Computed values

According to DFT (r2SCAN), Ta2NbFe3 (space group P4/mmm) has a reflectance (450 nm) of 54 %, a reflectance (550 nm) of 53 %, a reflectance (633 nm) of 54 % and a reflectance (650 nm) of 54 %.

At the DFT (r2SCAN) level, MnFeS3 (space group P21/m) shows a shear modulus of 30.9 GPa, a Young's modulus of 78.5 GPa, a Poisson ratio of 0.27, a density of 4.01 g/cm³, a hydrostatic bulk modulus of 55.5 GPa and a universal anisotropy index of 0.94.

At the DFT (r2SCAN) level, Na3Ca2TaO6 (space group Fddd) shows an energy above hull of 0.0 meV/atom, a cohesive energy of 5.47 eV/atom, a density of 4.65 g/cm³ and a formation energy with spin-orbit coupling of -2.770 eV/atom.

According to DFT (r2SCAN), roterbärite (BiCuPdSe3) has a shear modulus of 18.0 GPa, a Young's modulus of 47.9 GPa, a Poisson ratio of 0.33, a density of 7.38 g/cm³, a hydrostatic bulk modulus of 45.1 GPa and a universal anisotropy index of 1.1.

At the hybrid DFT (HSE06) level, beryllium at the boron position (Be_B) in Ba3(BO3)As (space group P63/mmc) shows a transition level above valence band (0/-1) of 0.05 eV and a transition level below conduction band (0/-1) of 2.25 eV.

According to hybrid DFT (HSE06), a randomly substituted solid solution of Hf0.952Mo0.048S2 (space group P-3m1) has a calculated band gap of 1.1 eV.

At the PET-OMat-S (machine-learned potential) level, Pb3SnSeTe3 (space group P4/mmm) (under biaxial strain of +3% in the (001) plane, other dimensions fixed) (remark: without LO-TO splitting) shows a highest zone-center phonon frequency of 121 cm-1.

According to hybrid DFT (HSE06), CsPdCl3 (space group Ibam) has a calculated band gap of 3.1 eV.

At the DFT (r2SCAN) level, Nb2OsB2 (space group P4/mnc) shows a states at the Fermi level of 0.45 per eV per atom.

According to r2SCAN+rVV10 shifted to the HSE06 gap, ZrSe2IBr (space group P-1) has a calculated onset above band gap of 0.14 eV, an onset of direct absorption at 10 per μm of 3.01 eV, a direct absorption at 589 nm of 1.6 per μm and an efficiency of an ideal solar cell 0.5 μm thick by direct absorption of 19.6 %.

At the DFT (r2SCAN) level, NiPtZn3Sn2 (space group P63/mmc) shows a resistivity times mean free path along worst axis of 22.4 ×10⁻¹⁶ Ω m².

At the r2SCAN+U level, CaLaPuO6 (space group P-31c) shows an electrons per atom (filled shells, La 5d) of 1.0, a band centre from the valence band top (filled shells, La 5d) of -2.41 eV, an electrons per atom (filled shells, La 4f) of 0.2, a band centre from the valence band top (filled shells, La 4f) of -1.45 eV, an electrons per atom (filled shells, Pu 6d) of 1.6 and a band centre from the valence band top (filled shells, Pu 6d) of -3.12 eV.

At the DFT (r2SCAN) level, Rb2YbNb2O7 (space group I4/mmm) shows a permittivity at 633 nm (ε1) of 3.9 and a permittivity at 633 nm (ε2) of 0.56.

At the revPBE+D3 level, Eu (space group Im-3m) shows a lattice constant a of 4.283 Å.

At the DFT (r2SCAN) level, ordered BaGa2.5Al1.5 (space group Ibam) shows a permittivity at 633 nm (ε1) of 4.3 and a permittivity at 633 nm (ε2) of 28.

At the r2SCAN with HSE06 band edges level, iron at the silver position (Fe_Ag) in Ag2PO3F (space group C2/c) (4e site at (0, 0.03, 0.25), most favorable growth conditions for the defect) (remark: further charges may be stable) shows a formation energy with Fermi level in mid gap of 2.02 eV.

According to r2SCAN+rVV10, Pbca HfO2 (010) on P-4m2 Si3Ge (112) [diamond structure (110)] has a work of separation of 2.01 J/m², a shortest distance across of 1.73 Å and an interface dipole of -1.11 eV.

According to DFT (r2SCAN), Pb2Ge3C (space group Cm) (in the unit cell of Sn2Ge3C) has a density of states within about 0.2 eV of the Fermi level of 0.090 states/eV per atom.

At the r2SCAN+U level, Ba2Tb2Cu2Ti2O11 (space group P4/mmm) shows an electrons per atom (filled shells, Ti 3d) of 1.9, a band centre from the valence band top (filled shells, Ti 3d) of -3.85 eV, an electrons per atom (filled shells, O 2p) of 5.1 and a band centre from the valence band top (filled shells, O 2p) of -2.67 eV.

At the B1WC level, Be4TeO7 (space group F-43m) shows a calculated smallest direct gap of 3.222 eV.

According to DFT (r2SCAN), Ti2S3 (space group R-3) has a mean Bader charge (Ti) of 1.69 e and a mean Bader charge (S) of -1.13 e.

According to phonons at Γ and the response to a field (r2SCAN+rVV10), ordered Mg0.5Cd0.5SnP2 (space group I-4) has a static permittivity, as AMSET was given it of 11.7 and a polar phonon's effective energy of 40 meV.

According to DFT (r2SCAN), HfCu2Ga2 (space group P4/nmm) has a nearest neighbours (Cu–Ga) of 2.26 Å and a nearest neighbours (Hf–Ga) of 2.93 Å.

At the HSE06+D3 level, Bi4Sb2S3 (space group P-3m1) (biaxially strained by +2.25% in the (0001) plane) shows a calculated band gap of 0.7 eV.

At the hybrid DFT (HSE06) level, Ca2MgO3 (space group Immm) shows a calculated least direct gap of 5.85 eV and a calculated band gap with spin-orbit coupling of 5.84 eV.

According to DFT (r2SCAN), BaFeIrAs2 (space group I-4m2) has a field gradient Vzz (As) of 5.41 ×10²¹ V/m², a field gradient's asymmetry (As) of 0.64, a quadrupole coupling size (As) of 40.7 MHz and a highest NQR line (As) of 21.7 MHz.

According to HLE17, Na3TeO3F3 (space group R3) has a calculated band gap of 3.1 eV.

At the r2SCAN+rVV10 level, β-SnSe (space group Cmcm) shows a calculated band gap of 0.3 eV. As measured, SnSe (phase not stated) has a band gap of 0.9 eV (indirect, bulk).

According to DFT (LDA), ordered In0.5Al0.5S (space group Cm) has a transverse speed of sound in a polycrystal of 2.211 km/s and an elastic Debye temperature of 258.8 K.

At the r2SCAN+rVV10 level, AgTeCl (space group C2/m) shows a mean Bader basin volume (Ag) of 23.0 Å³, a mean Bader basin volume (Te) of 34.5 Å³ and a mean Bader basin volume (Cl) of 28.8 Å³.

At the r2SCAN+U+rVV10 level, CsFeCl4 (space group Pnma) (remark: without LO-TO splitting) shows a highest zone-center phonon frequency of 407 cm-1.

At the HSE06+D3 level, ordered BiSbTe1.5Se1.5 (space group R3m) shows a net magnetic moment of 0.0 μB/atom.